Calculated properties

compound & space group & case & method & formation energy [eV per atom] & expt. \\
\hline
Cs2Ba2BiSb & P-4m2 & - & DFT-PBEsol & -0.63 & - \\
monoclinic AgCuY$_{2}$Se$_{4}$ & C2/m & ordering with C2/m symmetry, 0% of pairs unlike & MACE-MPA-0 (machine-learned potential) & -1.21 & - \\
cubic Cu$_{4}$HfSc & F$\bar{4}$3m & - & DFT (r2SCAN) & -0.13 & - \\
RbGaP2 & P21 & - & DFT (r2SCAN) & -0.55 & - \\
Cd3AsI3 & Pm & - & r²SCAN+rVV10 & -0.50 & - \\
antifluorite lithium telluride & - & - & DFT-PBE & -1.05 & formation enthalpy -355.64 kJ/mol (298.15 K) \\
hR24-tungsten triboride & R$\bar{3}$m & - & DFT (LDA) & -0.34 & - \\
Ge2TeI2 & R-3m & - & DFT (r2SCAN) & -0.17 & - \\
CsCl-type CdTm & Pm$\bar{3}$m & - & HSEsol & -0.37 & - \\
rhombohedral Al$_{4}$NP$_{2}$As & R3m & - & DFT (r2SCAN) & -0.64 & - \\
GdBiO2S & P3m1 & - & DFT (r2SCAN) & -2.20 & - \\
Ba4Ir3RhSb4F4 & I-42m & - & DFT-PBEsol & -1.80 & - \\